Calculations on Sc4In2BN7 (I4mm) with MACE-MPA-0 (machine-learned potential) yield a ΔH_f of -0.83 eV/atom.
With HSE06+SOC, we obtain for n-type carriers in Mg2GaSbN4 (Pmn21) a 900 K Seebeck coefficient when doped to 1e+18 carriers per cubic centimeter of -442 μV K⁻¹, a 900 K Seebeck coefficient when doped to 1e+19 carriers per cubic centimeter of -249 μV K⁻¹ and a 900 K Seebeck coefficient when doped to 1e+20 carriers per cubic centimeter of -93 μV K⁻¹.